| Formula | Space group | Theory | Softest optical mode frequency at q = 0 (negative if unstable) [cm⁻¹] |
|---|---|---|---|
| AgGa7 | Fm-3m | HSE06 | 25.16 |